{"compound": "Ca3 Li4 N6 Si2", "space_group": "C2/m", "method": "r2SCAN", "electron DOS effective mass [m0]": 1.1, "Nc at 300 K [cm^-3]": 2.9e+19, "energy offset of the second conduction band from the first [eV]": 1.09, "hole effective mass [m0]": 0.94, "valence-band density-of-states effective mass [m0]": 2.0, "Nv at 300 K [cm^-3]": 7.3e+19}
{"compound": "Ca2 O7 V2(0 0 1)", "space_group": "P-1", "system": "top layer O, then O and O", "method": "r2SCAN", "shift of the outer O atoms toward the vacuum, relative to the slab midplane [Å]": 0.10}
{"compound": "Al9 Ca2 Ir3", "space_group": "Cmcm", "method": "r2SCAN", "Fermi-level DOS projected onto Ca 3d orbitals (per eV per Ca atom)": 0.38, "Fermi-level DOS projected onto Ir 5d orbitals (per eV per Ir atom)": 0.28, "Fermi-level DOS projected onto Al 3p orbitals (per eV per Al atom)": 0.26}
{"compound": "Al1 Mg3 Sc3 Zn2", "space_group": "P-62m", "method": "HSE06", "lowest ω_opt(Γ) (< 0 if imaginary) [cm⁻¹]": 96.26}
{"compound": "In2 K4 O21 Si8", "space_group": "P2_1/c", "method": "HSE06", "calculated band-gap energy [eV]": 5.74}
{"compound": "Am1 Ba1 O4 V1", "space_group": "I4mm", "method": "HSE06", "calculated band-gap energy [eV]": 0.67}
{"compound": "a-Ti23.4Pb14.9O61.7", "method": "r2SCAN+rVV10", "remark": "a learned potential made the glass; this method failed its lab check; its conductivities tend to be low", "100 K thermal conductivity by the Allen-Feldman (AF) method [W/m-K]": 0.335, "150 K thermal conductivity by the Allen-Feldman (AF) method [W/m-K]": 0.473, "200 K thermal conductivity by the Allen-Feldman (AF) method [W/m-K]": 0.574, "250 K thermal conductivity by the Allen-Feldman (AF) method [W/m-K]": 0.645, "400 K thermal conductivity by the Allen-Feldman (AF) method [W/m-K]": 0.760, "500 K thermal conductivity by the Allen-Feldman (AF) method [W/m-K]": 0.795}
{"compound": "Sb2 Sr1 Zn2", "space_group": "P-3m1", "method": "r2SCAN + spin-orbit coupling", "remark": "The undoped crystal's own electrons and holes change the coefficient by 10 μV/K or more up to 10²⁰ per cm³ at 300 K, up to 10²⁰ at 600 K and up to 10²⁰ at 900 K, and the second set's often at heavier doping and lower temperature too. Those values, of which some even have their sign reversed, hang on the overlap, and on giving electrons and holes the same relaxation time. r2SCAN can close a real gap. HSE06 gives these bands a gap of 0.13 eV", "undoped electrical conductivity over relaxation time at 300 K [×10¹⁸ per Ω m s]": 7.0, "undoped electrical conductivity over relaxation time at 600 K [×10¹⁸ per Ω m s]": 9.7, "undoped electrical conductivity over relaxation time at 900 K [×10¹⁸ per Ω m s]": 13}
{"compound": "ordered AlAs0.5P0.5", "space_group": "P-4m2", "system": "V_{As}, at the chemical potential limit most favorable to the defect", "method": "r2SCAN with HSE06 band edges", "remark": "further charges may be stable", "formation energy at the VBM for charge state +3 [eV]": 1.16, "formation energy at the VBM for charge state +2 [eV]": 1.43, "formation energy at the VBM for charge state +1 [eV]": 1.67, "formation energy at the VBM for charge state 0 [eV]": 2.98, "formation energy at the VBM for charge state -1 [eV]": 4.40, "formation energy at the VBM for charge state -2 [eV]": 7.15}
{"compound": "inverse spinel CuFe2O4", "space_group": "Imma", "method": "r2SCAN+U", "bulk modulus [GPa]": 181}
{"compound": "BaMgTe2", "space_group": "P4/mmm", "method": "r2SCAN", "calculated band-gap energy [eV]": 0.29}
{"compound": "Si", "system": "Na migration by the interstitial mechanism, diamond-cubic, charge +1", "method": "RPA+ on r2SCAN's orbitals", "ΔEm for three-dimensional migration [eV]": 1.19}
{"compound": "Ba1 Ga2 Pd2 Sc1", "space_group": "P-3m1", "method": "r2SCAN", "average Bader charge of Ba [e]": 1.25, "average Bader charge of Sc [e]": 1.59, "average Bader charge of Pd [e]": -1.21, "average Bader charge of Ga [e]": -0.21}
{"compound": "Fddd Sc2Te3 (001) grown on F-43m ZnTe (110)", "method": "r2SCAN+rVV10 with HSE06 band edges", "valence band discontinuity ΔEv (positive if higher in Sc2Te3) [eV]": 0.45, "conduction band discontinuity ΔEc (positive if higher in Sc2Te3) [eV]": -1.26}
{"compound": "Ga1 Mg2 Ni1 O6", "space_group": "R3", "system": "(0001)-plane biaxial strain: +1%", "method": "r2SCAN", "out-of-plane strain normal to (0001) [%]": -0.962}
{"compound": "Ga3 Pt4 Ta1 Y2", "space_group": "P-4m2", "method": "r2SCAN", "average atomic basin volume of yttrium from Bader analysis [Å3]": 15.5, "average atomic basin volume of tantalum from Bader analysis [Å3]": 15.4, "average atomic basin volume of platinum from Bader analysis [Å3]": 24.4, "average atomic basin volume of gallium from Bader analysis [Å3]": 14.2}
{"compound": "SrMnAuP", "space_group": "P4/nmm", "method": "r2SCAN", "bulk modulus [GPa]": 58}
{"compound": "MgMnB2O5", "space_group": "P-1", "system": "at 300 K", "method": "r2SCAN+U", "heat-carrier mean free path (median) [nm]": 27, "thermal-conductivity-weighted median phonon group velocity [km/s]": 3.6, "thermal-conductivity-weighted median phonon lifetime [ps]": 5.5}
{"compound": "Pt5AgSi", "space_group": "P4/mmm", "method": "r2SCAN", "electron–phonon coupling constant λ": 0.43, "percentage of the electron-phonon coupling constant λ from the three lowest branches [%]": 29, "SC transition temperature (Tc) [K]": 0.34, "superconducting Tc from anisotropic theory [K]": 0.42, "McMillan Tc [K]": 0.38, "superconducting transition temperature from the Allen–Dynes formula [K]": 0.39}
{"compound": "SrAl2As2", "space_group": "P63/mmc", "method": "r2SCAN", "electron DOS effective mass [m0]": 1.3, "Nc at 300 K [cm^-3]": 3.5e+19, "energy offset of the second conduction band from the first [eV]": 0.00, "hole effective mass [m0]": 0.22, "valence-band density-of-states effective mass [m0]": 0.29, "Nv at 300 K [cm^-3]": 4e+18}
{"compound": "Hg1 K4 P2(11-20)", "space_group": "R-3m", "system": "11.2 Å thick film", "method": "PBE0@PBE", "calculated smallest valence-to-conduction band gap at the same k-point [eV]": 1.857}
{"compound": "Na1 P1", "space_group": "P2_12_12_1", "method": "r2SCAN", "max. EO coefficient rij [pm/V]": 2.65, "(n³r)_max [pm/V]": 38.9, "maximum electro-optic figure of merit n³r/ε (ε along the field) [pm/V]": 3.09}
{"compound": "ordered PbZnS1.5Te0.5", "space_group": "P3m1", "method": "HSE06", "E_form [eV per atom]": -0.54}
{"compound": "ordered Mg0.25Zn0.75O", "space_group": "Pmn2_1", "system": "O 1s core level, reference: IrO2, in space group 136", "method": "r2SCAN", "VBM-referenced binding energy (BE) [eV]": 528.70, "core-level shift [eV]": -1.30, "core-level shift in the initial-state approximation [eV]": -2.99, "relaxation contribution to the binding energy shift [eV]": 1.70}
{"compound": "Cu1 Ga2 Se4", "space_group": "P-42m", "method": "r2SCAN", "ρ × λ (worst axis) [×10⁻¹⁶ Ω m²]": 41.8}
{"compound": "Ge1 Mn1 Ti1", "space_group": "P-62m", "method": "r2SCAN", "C11 [GPa]": 210, "C12 [GPa]": 53.9, "C13 [GPa]": 82.8, "C33 [GPa]": 170, "C44 [GPa]": 93.3}
{"compound": "Ba2 F6 Mg1", "space_group": "I4/mmm", "method": "r2SCAN", "energy above the convex hull [meV/atom]": 7, "atomization energy per atom [eV per atom]": 5.30, "density ρ [g/cm3]": 5.14}
{"compound": "ordered CdS0.8Te0.2", "space_group": "R3m", "method": "PBEsol", "remark": "doubtful", "κL along the c axis at 300 K [W/m-K]": 2.277}
{"compound": "C1 Fe1 Mn2", "space_group": "P2_1/c", "method": "r2SCAN + spin-orbit coupling", "μ_orb of Fe (spins ∥ b) [Bohr magnetons]": 0.040}
{"compound": "Hf2ON2", "space_group": "P1", "method": "r2SCAN shifted to the HSE06 gap", "optical absorption edge at 1 μm⁻¹ (direct transitions only) [eV]": 3.61, "calculated absorption onset relative to the band gap [eV]": 0.48, "optical absorption edge at 10 μm⁻¹ (direct transitions only) [eV]": 4.16, "direct-transition absorption coefficient α(589 nm) [per μm]": 0.00, "maximum theoretical PV efficiency for a 0.5-micrometer-thick absorber (direct absorption only) [%]": 1.3}
{"compound": "F2 H1 Na1", "space_group": "Pnnm", "method": "r2SCAN", "Vzz(Na) [×10²¹ V/m²]": -0.184, "sodium electric field gradient (EFG) asymmetry parameter": 0.95, "magnitude of CQ(Na) [MHz]": 0.462, "highest ν_NQR(Na) [MHz]": 0.263, "Vzz(H) [×10²¹ V/m²]": 0.81, "hydrogen electric field gradient (EFG) asymmetry parameter": 0.06}
{"compound": "As2 Pt1 Si3", "space_group": "P1", "system": "O_{As}, on the 1a site, fractional coordinates 0.94, 0.56, 0.59", "method": "r2SCAN with HSE06 band edges", "donor level (+/0) above Ev [eV]": 0.25, "donor level (+/0) below Ec [eV]": 0.51, "acceptor level (0/−) above Ev [eV]": 0.72, "acceptor level (0/−) below Ec [eV]": 0.05}